Computed values

DFT-r2SCAN gives Y₃Mg₂VS₈ (R3̄m) (at 600 K) a frequency at which the normalised accumulated lattice thermal conductivity reaches 50% of 44 cm⁻¹ and a frequency at which the normalised accumulated lattice thermal conductivity reaches 90% of 105 cm⁻¹.
DFT-r2SCAN predicts that Cd₂SnGeP₄ (I4̄) (at 600 K) has a frequency at which the normalised accumulated lattice thermal conductivity reaches 50% of 37 cm⁻¹ and a frequency at which the normalised accumulated lattice thermal conductivity reaches 90% of 80 cm⁻¹.
r2SCAN+rVV10 gives PaOI2 (R3m) (at 600 K) a frequency at which the normalised accumulated lattice thermal conductivity reaches 50% of 53 cm⁻¹ and a frequency at which the normalised accumulated lattice thermal conductivity reaches 90% of 114 cm⁻¹.
DFT-r2SCAN gives Ag₂MgSnS₄ (P4̄2m) (at 300 K) a frequency at which the normalised accumulated lattice thermal conductivity reaches 50% of 42 cm⁻¹ and a frequency at which the normalised accumulated lattice thermal conductivity reaches 90% of 94 cm⁻¹.
DFT-r2SCAN predicts that Ba2MgB6O12 (R-3) (at 600 K) has a frequency at which the normalised accumulated lattice thermal conductivity reaches 50% of 57 cm⁻¹.
DFT-r2SCAN gives ZnS (P3m1) (at 600 K) a frequency at which the normalised accumulated lattice thermal conductivity reaches 50% of 52 cm⁻¹ and a frequency at which the normalised accumulated lattice thermal conductivity reaches 90% of 110 cm⁻¹.
DFT-r2SCAN predicts that Sr₂P₂S₆ (P2₁/c) (at 300 K) has a frequency at which the normalised accumulated lattice thermal conductivity reaches 50% of 35 cm⁻¹ and a frequency at which the normalised accumulated lattice thermal conductivity reaches 90% of 75 cm⁻¹.
r2SCAN+rVV10 predicts that K3VS4 (Pnma) (at 300 K) has a frequency at which the normalised accumulated lattice thermal conductivity reaches 50% of 41 cm⁻¹ and a frequency at which the normalised accumulated lattice thermal conductivity reaches 90% of 113 cm⁻¹.
DFT-r2SCAN gives Y₂CuP₂O (C2/m) (at 300 K) a frequency at which the normalised accumulated lattice thermal conductivity reaches 50% of 49 cm⁻¹ and a frequency at which the normalised accumulated lattice thermal conductivity reaches 90% of 178 cm⁻¹.
DFT-r2SCAN predicts that Ba₁₁In₆O₃ (I4/mcm) (at 300 K) has a frequency at which the normalised accumulated lattice thermal conductivity reaches 50% of 23 cm⁻¹ and a frequency at which the normalised accumulated lattice thermal conductivity reaches 90% of 151 cm⁻¹.
r2SCAN+U predicts that AlMoO₄ (Cmmm) (at 300 K) has a frequency at which the normalised accumulated lattice thermal conductivity reaches 50% of 124 cm⁻¹ and a frequency at which the normalised accumulated lattice thermal conductivity reaches 90% of 314 cm⁻¹.
DFT-r2SCAN gives ZnGaON (Pmc21) (at 600 K) a frequency at which the normalised accumulated lattice thermal conductivity reaches 50% of 70 cm⁻¹ and a frequency at which the normalised accumulated lattice thermal conductivity reaches 90% of 181 cm⁻¹.
r2SCAN+U predicts that Co₃V₂O₈ (Cmc2₁) (at 600 K) has a frequency at which the normalised accumulated lattice thermal conductivity reaches 50% of 67 cm⁻¹ and a frequency at which the normalised accumulated lattice thermal conductivity reaches 90% of 154 cm⁻¹.
DFT-r2SCAN gives SrCa₃F₈ (Pm3̄m) (at 600 K) a frequency at which the normalised accumulated lattice thermal conductivity reaches 50% of 86 cm⁻¹ and a frequency at which the normalised accumulated lattice thermal conductivity reaches 90% of 252 cm⁻¹.
DFT-r2SCAN predicts that Lu₂SiO₅ (P2₁/c) (at 300 K) has a frequency at which the normalised accumulated lattice thermal conductivity reaches 50% of 50 cm⁻¹ and a frequency at which the normalised accumulated lattice thermal conductivity reaches 90% of 146 cm⁻¹.
r2SCAN+rVV10 predicts that Hg₂GeO₄ (Fddd) (at 300 K) has a frequency at which the normalised accumulated lattice thermal conductivity reaches 50% of 39 cm⁻¹ and a frequency at which the normalised accumulated lattice thermal conductivity reaches 90% of 120 cm⁻¹.
DFT-r2SCAN gives MgHfN2 (I41/amd) (at 300 K) a frequency at which the normalised accumulated lattice thermal conductivity reaches 50% of 56 cm⁻¹ and a frequency at which the normalised accumulated lattice thermal conductivity reaches 90% of 274 cm⁻¹.
DFT-r2SCAN gives Sr₂ScGaS₅ (Cmc2₁) (at 600 K) a frequency at which the normalised accumulated lattice thermal conductivity reaches 50% of 47 cm⁻¹ and a frequency at which the normalised accumulated lattice thermal conductivity reaches 90% of 157 cm⁻¹.
r2SCAN+rVV10 predicts that Ba₃YInS₆ (R3̄c) (at 600 K) has a frequency at which the normalised accumulated lattice thermal conductivity reaches 50% of 36 cm⁻¹ and a frequency at which the normalised accumulated lattice thermal conductivity reaches 90% of 151 cm⁻¹.
r2SCAN+rVV10 predicts that Ga₅P₃Te₃ (Pmm2) (at 600 K) has a frequency at which the normalised accumulated lattice thermal conductivity reaches 50% of 55 cm⁻¹ and a frequency at which the normalised accumulated lattice thermal conductivity reaches 90% of 113 cm⁻¹.
r2SCAN+rVV10 predicts that Ba₂Ca₂BiPO (I4mm) (at 600 K) has a frequency at which the normalised accumulated lattice thermal conductivity reaches 50% of 35 cm⁻¹ and a frequency at which the normalised accumulated lattice thermal conductivity reaches 90% of 191 cm⁻¹.
DFT-r2SCAN predicts that Ba₆Mg₇H₂₆ (Immm) (at 300 K) has a frequency at which the normalised accumulated lattice thermal conductivity reaches 50% of 49 cm⁻¹ and a frequency at which the normalised accumulated lattice thermal conductivity reaches 90% of 264 cm⁻¹.
r2SCAN+rVV10 gives LiBaP (P63/mmc) (at 600 K) a frequency at which the normalised accumulated lattice thermal conductivity reaches 50% of 44 cm⁻¹ and a frequency at which the normalised accumulated lattice thermal conductivity reaches 90% of 172 cm⁻¹.
DFT-r2SCAN predicts that KLi6BiO6 (R-3m) (at 600 K) has a frequency at which the normalised accumulated lattice thermal conductivity reaches 50% of 63 cm⁻¹ and a frequency at which the normalised accumulated lattice thermal conductivity reaches 90% of 344 cm⁻¹.
DFT-r2SCAN predicts that D023 MnPd₃ (at 600 K) has a frequency at which the normalised accumulated lattice thermal conductivity reaches 50% of 75 cm⁻¹ and a frequency at which the normalised accumulated lattice thermal conductivity reaches 90% of 149 cm⁻¹.
DFT-r2SCAN gives YAlO₃ (R3̄c) (at 300 K) a frequency at which the normalised accumulated lattice thermal conductivity reaches 50% of 297 cm⁻¹ and a frequency at which the normalised accumulated lattice thermal conductivity reaches 90% of 557 cm⁻¹.
DFT-r2SCAN gives NaSm₃GeS₇ (P6₃) (at 600 K) a frequency at which the normalised accumulated lattice thermal conductivity reaches 50% of 38 cm⁻¹ and a frequency at which the normalised accumulated lattice thermal conductivity reaches 90% of 90 cm⁻¹.
r2SCAN+rVV10 gives PdGeSeS₂ (C2/m) (at 600 K) a frequency at which the normalised accumulated lattice thermal conductivity reaches 50% of 64 cm⁻¹ and a frequency at which the normalised accumulated lattice thermal conductivity reaches 90% of 131 cm⁻¹.
DFT-r2SCAN predicts that DyCuS₂ (Pnma) (at 300 K) has a frequency at which the normalised accumulated lattice thermal conductivity reaches 50% of 37 cm⁻¹ and a frequency at which the normalised accumulated lattice thermal conductivity reaches 90% of 87 cm⁻¹.
DFT-r2SCAN gives Mg2ZnO3 (Cc) (at 300 K) a frequency at which the normalised accumulated lattice thermal conductivity reaches 50% of 79 cm⁻¹ and a frequency at which the normalised accumulated lattice thermal conductivity reaches 90% of 222 cm⁻¹.
DFT-r2SCAN predicts that NbGe₂ (P6₂22) (at 600 K) has a frequency at which the normalised accumulated lattice thermal conductivity reaches 50% of 84 cm⁻¹ and a frequency at which the normalised accumulated lattice thermal conductivity reaches 90% of 181 cm⁻¹.
DFT-r2SCAN predicts that SrAl₂C₂ (P3̄m1) (at 600 K) has a frequency at which the normalised accumulated lattice thermal conductivity reaches 50% of 97 cm⁻¹ and a frequency at which the normalised accumulated lattice thermal conductivity reaches 90% of 340 cm⁻¹.